r2SCAN+rVV10 gives CsPO₃ (Pca2₁) a net magnetic moment per formula unit of 0.00 μB. GGA-PBE predicts that W2Ru5SnB2 (Cmmm) has a net moment of 0.00 μB/formula unit. GGA-PBEsol gives Mn₄Pd₃Ni (I4/mmm) (remark: another spin order may be lower) a net moment of 17.48 μB per formula unit. GGA-PBEsol gives CoV₂N₃ (Amm2) a total magnetic moment of 1.30 μB/formula unit. WC predicts that PdCo₃ (Cmmm) (remark: another spin order may be lower) has a total spin moment of 5.59 μB per formula unit. r²SCAN predicts that CsVF₄ (Pmmn) has a total magnetic moment of 0.00 μB/formula unit. r²SCAN gives Cs₂RbGaF₆ (Fm3̄m) a total spin moment of 0.00 μB per formula unit. r2SCAN+rVV10 gives ZnCrO₃ (P1̄) a total spin moment of 2.0 μB per formula unit.